DFT results

Calculations on Al7PSb6 (#119) with HSE yield a unit cell volume of 781.7 Å³ and a number of formula units Z of 2.

With optB86b-vdW, we obtain for AsSeU (#129) a unit cell volume (6 atoms) of 130.4 Å³.

With r²SCAN, we obtain for IrCr2PO8 (Cmmm) (remark: doubtful) a unit cell volume (Z = 2) of 224.5 Å³.

With r²SCAN, we obtain for AlAs3Ga5N3 (#156) a unit cell volume (Z = 1) of 198.0 Å³ and a volume per atom of 16.50 Å³.

Calculations on Mg2O4Pt (#91) with r²SCAN yield a unit cell volume of 309.7 Å³ and a number of formula units Z of 4.

With r²SCAN+U, we obtain for Mg3Mo7O24 (#4) a unit cell volume of 1170 Å³, a number of formula units Z of 2 and a volume per atom of 17.20 Å³.

Calculations on GaAl3N2P2 (P3m1) with TM yield a unit cell volume of 121.5 Å³ and a number of formula units Z of 1.

Calculations on CaCdO7V2 (#5) with GGA-PBEsol yield a unit cell volume (22 atoms) of 313.4 Å³.

Calculations on O6ScTaZr (#102) with MACE-MPA-0 (machine-learned potential) yield a unit cell volume (18 atoms) of 226.3 Å³.

With GGA-PBEsol, we obtain for UAsS (I4/mmm) a unit cell volume of 228.7 Å³ and a number of atoms in the cell of 12.

Calculations on Al2Ga2P3As (Fmm2) with r²SCAN yield a unit cell volume of 671.5 Å³ and a number of formula units Z of 4.

With GGA-PBEsol, we obtain for Co5NiRu4 (#156) a unit cell volume of 116.7 Å³ and a number of formula units Z of 1.

Calculations on Cu2Mg3Sn (#123) with HSE yield a unit cell volume of 110.8 Å³ and a number of atoms in the cell of 6.

With SevenNet-0 (machine-learned potential), we obtain for SrLaCo (Cmcm) (remark: doubtful: it relaxed to a cell whose proportions differ from the given one's by over 8%) a unit cell volume (12 atoms) of 403.0 Å³.

With HSE, we obtain for BCuHgSe4Zn (#82) a unit cell volume (16 atoms) of 337.4 Å³ and a volume per atom of 21.09 Å³.

With HSE, we obtain for Ga2S5Sb2Se (#5) a unit cell volume of 531.4 Å³, a number of formula units Z of 2 and a volume per atom of 26.57 Å³.

Calculations on CInMoSc2 (#123) with r²SCAN yield a unit cell volume (5 atoms) of 85.90 Å³.

Calculations on AuSn (#65) with r²SCAN yield a unit cell volume (Z = 2) of 87.57 Å³.

Calculations on HgSn3SbP (P21/m) with r²SCAN+rVV10 yield a unit cell volume (12 atoms) of 324.5 Å³.

With r²SCAN, we obtain for B2Mo2Ni (#71) a unit cell volume (10 atoms) of 102.1 Å³ and a volume per atom of 10.21 Å³.

With vdW-DF-cx, we obtain for Ir3Ru (#221) a unit cell volume (Z = 1) of 55.93 Å³ and a volume per atom of 13.98 Å³.

Calculations on AlBi2O6Ru (#123) with CHGNet 0.3.0 (machine-learned potential) yield a unit cell volume of 119.0 Å³ and a number of atoms in the cell of 10.

With PET-OMat-S+D3(BJ) (machine-learned potential), we obtain for ordered InSe0.5S0.5 (#8) a unit cell volume (24 atoms) of 666.6 Å³ and a volume per atom of 27.78 Å³.

With PBE+U, we obtain for Fe2O4Yb (#166) a unit cell volume (hexagonal axes, Z = 3) of 268.6 Å³.

With r²SCAN, we obtain for Co2FeSi (Fm-3m) a unit cell volume (16 atoms) of 175.7 Å³.

Calculations on antiperovskite CSc3Tl with PET-OMat-S (machine-learned potential) yield a unit cell volume of 94.56 Å³ and a number of atoms in the cell of 5.

Calculations on CHf2InTa (#123) with HSE yield a unit cell volume of 88.16 Å³ and a number of atoms in the cell of 5.

Calculations on Rb2PbO3 (Cmcm) with GGA-PBEsol yield a unit cell volume of 484.5 Å³, a number of atoms in the cell of 24 and a volume per atom of 20.19 Å³.

Calculations on C2Mn3 (#62) with r²SCAN yield a unit cell volume of 183.2 Å³, a number of formula units Z of 4 and a volume per atom of 9.160 Å³.

Calculations on Li2MgGeO4 (Pmn21) with r²SCAN yield a unit cell volume (16 atoms) of 171.7 Å³.

Calculations on GaNaSe2 (#140) with r²SCAN+rVV10 yield a unit cell volume (16 atoms) of 361.6 Å³.

Calculations on Al4Ti2Y (#139) with r²SCAN yield a unit cell volume of 256.3 Å³ and a number of atoms in the cell of 14.